We ran r²SCAN on Pa(SO4)2Cl (space group P-3m1) and found that its Pa 6d electron count per atom (filled states) is 1.6, its normalized first moment of the occupied Pa 6d projected density of states about the VBM is -5.16 eV, its Pa 5f electron count per atom (filled states) is 1.5, its normalized first moment of the occupied Pa 5f projected density of states about the VBM is -2.78 eV, its S 3p electron count per atom (filled states) is 1.2 and its normalized first moment of the occupied S 3p projected density of states about the VBM is -6.38 eV.
We ran r²SCAN+U on PuTa4O11 (space group P6322, no. 182) and found that its magnetic moment is 0.38 Bohr magnetons per atom.
We ran r²SCAN+rVV10 on Ba2RuPtP (space group P4/nmm) and found that its Ba 5d PDOS at EF (states/eV/Ba atom) is 0.55, its Ru 4d PDOS at EF (states/eV/Ru atom) is 0.27, its Pt 5d PDOS at EF (states/eV/Pt atom) is 0.067 and its P 3p PDOS at EF (states/eV/P atom) is 0.12.
We ran r²SCAN+rVV10 on C11H10O5 (space group P21, no. 4) and found that its C11 is 19.1 GPa, its C12 is 7.9 GPa, its C13 is 11.2 GPa, its C22 is 83.8 GPa, its C23 is 3.7 GPa and its C33 is 31.4 GPa.
We ran r²SCAN on Ti2AuZn (space group P4/mmm, no. 123) and found that its R(450 nm) is 49 %, its R(550 nm) is 47 %, its R(633 nm) is 48 % and its R(650 nm) is 49 %.
We ran r²SCAN+rVV10 on Ba2InSbTe5 (space group Pnma, no. 62) and found that its C44 is 19.4 GPa, its C55 is 11.0 GPa and its C66 is 30.9 GPa.
When ErAgUS4 (space group Imma, no. 74) is calculated with r²SCAN+rVV10, the E_form is -1.64 eV atom⁻¹.
When SbAs5S3Se6 (space group Cm, no. 8) is calculated with r²SCAN+D3(BJ), the lattice parameter a is 6.659 Å, the cell length b is 11.23 Å, the unit-cell parameter c is 9.674 Å, the density is 5.027 g/cm³, the nearest-neighbor distance averaged over all atoms is 2.462 Å and the angle β between the conventional lattice vectors a and c is 103.1 deg.
We ran SCAN+rVV10 on Mg3O2Se (space group Cc, no. 9) and found that its conduction-band effective mass is 0.26 m_e.
When CrMn2Ni (space group P4/mmm, no. 123) is calculated with r²SCAN, the magnetic moment is 1.35 Bohr magnetons per atom.
We ran r²SCAN on ZrAl4C4 (space group P-3m1, no. 164) and found that its volume is 11.8 Å^3/atom.
When Au3InBi2 (space group Cmcm, no. 63) is calculated with r²SCAN, the elastic shear modulus is 18 GPa and the elastic modulus is 51.2 GPa.
We ran GGA-PBEsol on V6AlSn (space group Amm2, no. 38) and found that its elastic-constant Debye temperature TD is 452.7 K.
We ran r²SCAN+D3(BJ) on γ-H4NI and found that its theoretical min. direct gap is 4.278 eV.
When the (1 1 0) facet of Ba2BiScO6 (space group Fm-3m, no. 225) (outermost layer half a layer of O, subsurface Ba2BiScO2, from the bulk band edges) is calculated with HSE, the surface electron affinity χ is 3.86 eV.
We ran PBE0 on a neutral Ge vacancy defect in Ca2Ge7O16 (space group P-4b2, no. 117) (Ge-rich) and found that its formation energy is 7.67 eV.